formula & method & remark & result \\
\hline
TiO₂ (112) [I4₁/amd] with a XeF₄ (10-2) overlayer & r2SCAN+rVV10 & - & work of separation (WoS) 1.06 J/m^2; smallest cross-interface atomic separation 1.81 angstrom; dipole potential step across the interface 0.62 eV \\
Pm-3m K3OI(100) on R-3m Bi2Te3(0001) & r2SCAN+rVV10 & - & work of separation (WoS) 0.593 J/m^2; smallest cross-interface atomic separation 2.05 angstrom; dipole potential step across the interface -1.92 eV \\
P63/mmc PdTe(10-10) on R-3m CdCN2(01-12) & r2SCAN+rVV10 & this method failed a lab check: work of separation & work of separation (WoS) 0.37 J/m^2 \\
R-3m Ba3V2O8(01-12) on R-3m NaLuS2(10-14) & r2SCAN+rVV10 & - & work of separation (WoS) 0.863 J/m^2; smallest cross-interface atomic separation 2.13 angstrom; dipole potential step across the interface -1.14 eV \\
CsH (100) with a CaMg₂As₂ (0001) overlayer & r2SCAN+rVV10 & - & work of separation (WoS) 0.55 J/m^2; smallest cross-interface atomic separation 1.87 angstrom; dipole potential step across the interface 2.36 eV \\
P-4m2 InGaAs2(001) [zincblende (100)] on C2/m Al2O3(100) & r2SCAN+rVV10 & - & work of separation (WoS) 0.47 J/m^2; smallest cross-interface atomic separation 2.16 angstrom; dipole potential step across the interface 0.91 eV \\
YScO₃ (001) with a LiZnP (110) overlayer & r2SCAN+rVV10 & - & work of separation (WoS) 1.45 J/m^2; smallest cross-interface atomic separation 1.93 angstrom; dipole potential step across the interface 0.315 eV \\
AgInTe₂ (001) with a BAs (100) overlayer & r2SCAN+rVV10 & - & work of separation (WoS) 1.92 J/m^2; smallest cross-interface atomic separation 2.31 angstrom; dipole potential step across the interface 0.0608 eV \\
Ag₂SO₄ (001) with a BaCu₂O₂ (100) overlayer, fit 2 & r2SCAN+rVV10 & - & work of separation (WoS) 1.09 J/m^2; smallest cross-interface atomic separation 1.96 angstrom; dipole potential step across the interface -1.93 eV \\
CaO (100) with a fcc Co (100) overlayer & r2SCAN+rVV10 & this method failed a lab check: work of separation & work of separation (WoS) 1.12 J/m^2 \\
NaBr (100) with an AgBr (100) overlayer & r2SCAN+rVV10 & - & work of separation (WoS) 0.603 J/m^2; smallest cross-interface atomic separation 2.87 angstrom; dipole potential step across the interface 0.882 eV \\
hexagonal C (0001) with a ScGe₂ (010) overlayer & r2SCAN+rVV10 & - & work of separation (WoS) 0.785 J/m^2; smallest cross-interface atomic separation 2.57 angstrom; work function difference (ScGe₂ minus C) -1.38 eV \\
Fm-3m Ni(111) on P-3m1 Co2AlSi2(0001) & r2SCAN+rVV10 & - & work of separation (WoS) 4.04 J/m^2; smallest cross-interface atomic separation 2.13 angstrom; work function difference (Ni minus Co₂AlSi₂) -0.311 eV \\
SrRuO₃ (010) with a Mg (0001) overlayer, fit 2 & r2SCAN+rVV10 & - & work of separation (WoS) 3.21 J/m^2; smallest cross-interface atomic separation 1.99 angstrom; work function difference (Mg minus SrRuO₃) -0.906 eV \\
Cmcm YSi(010) on P21/m Bi2In4S9(101) & r2SCAN+rVV10 & this method failed a lab check: work of separation & work of separation (WoS) 1.69 J/m^2 \\
KN₃ (100) with a SrSn (111) overlayer, fit 2 & r2SCAN+rVV10 & this method failed a lab check: work of separation & work of separation (WoS) 0.483 J/m^2 \\
P-31m Ta2N(0001) on I4/mmm MoSi2(110) & r2SCAN+rVV10 & - & work of separation (WoS) 5.13 J/m^2; smallest cross-interface atomic separation 2.50 angstrom; work function difference (Ta₂N minus MoSi₂) 0.81 eV \\
Co (0001) on top of ilmenite-type ZnTiO₃ (10−14) & r2SCAN+rVV10 & this method failed a lab check: a work of adhesion's change between two substrates & interfacial cleavage energy 1.46 J/m^2; adhesion work (no more than twice the surface energy of the metal) 1.46 J/m^2; Young contact angle θY 115 degrees \\
Pt₂Si (112) with a BaAg₂ (011) overlayer & r2SCAN+rVV10 & - & work of separation (WoS) 2.02 J/m^2; smallest cross-interface atomic separation 2.52 angstrom; work function difference (BaAg₂ minus Pt₂Si) -3.03 eV \\
R-3c PrAlO3(10-14) on Fm-3m SrO(100), fit 2 & r2SCAN+rVV10 & - & work of separation (WoS) 0.712 J/m^2; smallest cross-interface atomic separation 2.33 angstrom; dipole potential step across the interface 1.36 eV \\
F-43m GaAs(110) on I4/mmm Bi2O2Te(103) & r2SCAN+rVV10 & - & work of separation (WoS) 0.651 J/m^2; smallest cross-interface atomic separation 1.93 angstrom; dipole potential step across the interface 0.440 eV \\
MgGeN₂ (100) with a ZnO (10-10) overlayer, fit 2 & r2SCAN+rVV10 & - & work of separation (WoS) 3.16 J/m^2; smallest cross-interface atomic separation 1.86 angstrom; dipole potential step across the interface 0.112 eV \\
InP (110) with a TeO₃ (11-20) overlayer & r2SCAN+rVV10 & - & work of separation (WoS) 2.77 J/m^2; smallest cross-interface atomic separation 1.57 angstrom; dipole potential step across the interface 3.23 eV \\
Fd-3m La2Hf2O7(110) on Pnma LaGaO3(001) & r2SCAN+rVV10 & - & work of separation (WoS) 1.07 J/m^2; smallest cross-interface atomic separation 2.03 angstrom; dipole potential step across the interface -0.59 eV \\